Computed values

We ran DFT-LDA on MnCo2Ge (space group Fm-3m) and found that its electronic DOS in a window of about ±0.2 eV centered on the Fermi energy is 0.349 states/eV per atom, its Fermi-surface average of vF is 4.670 10⁵ m/s, its spin polarisation in the vicinity of the Fermi level is 84.48 % and its highest spin magnetic moment among all atomic sites is 2.876 Bohr magnetons. When it is measured, the ordered moment is 3.61 μB (for Mn, spin moment, neutron scattering). When a neutral missing selenium atom (v_Se) in SnTaS2Se2 (space group P-3m1) (24-atom host supercell) is calculated with rev-vdW-DF2, the electronic DOS in a window of about ±0.4 eV centered on the Fermi energy is 0.281 states/eV per atom. When Mg3Hf2ZrNi6 (space group Immm) is calculated with HISS, the atomic volume is 14.7 Å^3/atom. When GaIrNb (space group P-62m) is calculated with PET-OMat-S (machine-learned potential), the elastic constant C44 is 80.31 GPa, the Voigt-Reuss-Hill Poisson ratio ν_VRH is 0.307, the polycrystalline longitudinal elastic wave velocity vl is 5.035 km s⁻¹, the polycrystalline shear wave velocity is 2.657 km s⁻¹ and the θD^el is 352.3 K. We ran r2SCAN meta-GGA on Ga5ZnSc2 (space group Pbam) and found that its gallium 4p occupation number per atom is 2.2 and its centre of gravity of the occupied Ga 4p states with respect to the Fermi energy is -3.71 eV. When Co2Mg2La3 (space group C2/m) is calculated with r2SCAN meta-GGA, the average Bader volume of La is 30.0 Å3, the average Bader volume of Mg is 26.0 Å3 and the average Bader volume of Co is 23.7 Å3. We ran DFT (PBEsol) on CuLaO3 (space group R-3c) and found that its lowest optical phonon frequency at Γ (imaginary shown as negative) is 52.06 cm⁻¹. When RuMg2Si2 (space group C2/m) is calculated with r2SCAN meta-GGA, the mean Bader charge on magnesium atoms is 1.59 e, the mean Bader charge on ruthenium atoms is -1.74 e and the mean Bader charge on silicon atoms is -0.72 e. We ran r²SCAN+U on BaCoO2 (space group P3121) (at 300 K) and found that its cubic anharmonic force as a percentage of the harmonic force at classical thermal displacements is 21, its 100 × τ_4ph⁻¹/τ_total⁻¹ for heat-carrying modes is 11 and its coherences' conductivity κC as a percentage of total lattice thermal conductivity is 11. When a (100)-oriented ZnCu2Zr surface (space group Fm-3m) (terminated by 2 Cu over ZrZn) is calculated with r2SCAN meta-GGA, the work function is 4.51 eV. We ran r²SCAN with HSE06 band edges on Ca2In deposited on AlGaN2(000-1) (remark: this method failed its lab check) and found that its Ec − EF at the interface is 2.08 eV and its EF − Ev at the interface is 2.10 eV. We ran r2SCAN meta-GGA on Ir2La3Si4 (space group C2/m) and found that its ħω_p is 3.19 eV, its vF,rms is 3.70 ×10⁵ m/s, its ρλ is 19.3 ×10⁻¹⁶ Ω m², its ħω_p,min is 2.18 eV, its plasma frequency along the direction where it is highest is 4.29 eV and its ρλ product along the best axis is 11.6 ×10⁻¹⁶ Ω m². We ran r2SCAN meta-GGA on In2Cu2O5 (space group Pna21) and found that its cV(298 K) is 0.410 kJ/(kg K). We ran r²SCAN with HSE06 band edges on a missing oxygen atom (v_O) in cubic perovskite ZrBaO3 (remark: further charges may be stable) and found that its number of unpaired electrons per defect of charge +2 is 0.00, its number of unpaired electrons per defect of charge +1 is 1 and its number of unpaired electrons per defect of charge 0 is 0.00. We ran r2SCAN meta-GGA on GaN with a SixHf1−xO2 (x = 0.7) overlayer (remark: a learned potential made the glass) and found that its gate dielectric density is 3.71 g/cc and its optical dielectric constant of the insulator is 2.46. We ran r2SCAN meta-GGA on a (100)-oriented Sc3TlTe5 surface (space group C2/m) and found that its E_surf is 0.26 J/m2.